{"formula": "Pt2IrO6", "sg": "C2/m", "xc": "r2SCAN+rVV10", "layer exfoliation energy [meV/Å²]": 27.8, "exfoliation energy [meV/atom]": 78, "E_exf (lower-energy stacking) [meV/Å²]": 28.9}
{"formula": "Ra2LaMoO6", "sg": "C2/m", "xc": "DFT-HSE06", "maximum magnitude of the atomic-sphere moment μ(Mo) [Bohr magnetons]": 0.50}
{"formula": "Sc4CBi2N", "sg": "P-3m1", "xc": "DFT-r2SCAN", "K_0 [GPa]": 101}
{"formula": "AcAg4Cd2", "sg": "I4/mmm", "xc": "DFT-r2SCAN", "enthalpy of formation [eV/atom]": -0.24}
{"formula": "Y2Mg3Pt4", "sg": "P2_1/c", "xc": "DFT-r2SCAN", "Y 4d PDOS per atom integrated over occupied states": 2.1, "occupied Y 4d band center relative to the Fermi level [eV]": -3.00, "Pt 5d PDOS per atom integrated over occupied states": 9.3, "occupied Pt 5d band center relative to the Fermi level [eV]": -3.31}
{"formula": "Y3ScO6", "sg": "R-3", "case": "at 600 K", "xc": "DFT-r2SCAN", "lattice component of thermal conductivity (κ_l) [W m-1 K-1]": 6.0, "isotopically pure lattice thermal conductivity [W m-1 K-1]": 6.0, "lattice thermal conductivity of a polycrystal with 100 nm grains [W m-1 K-1]": 4.1, "phonon thermal diffusivity [mm²/s]": 2.2, "constant-volume heat capacity [MJ/(m³ K)]": 2.76, "heat-capacity-weighted anharmonic phonon linewidth as a percentage of frequency": 3.2}
{"formula": "MgZn3O4", "sg": "Cm", "xc": "r2SCAN shifted to the HSE06 gap", "n_c(589 nm)": 1.90, "b-axis refractive index at 589 nm": 1.91, "RI (589 nm, ⊥ bc plane)": 1.91}
{"formula": "Ca2HfO4", "sg": "Pbca", "case": "(010) surface", "xc": "DFT-r2SCAN", "surface energy [J/m^2]": 1.20}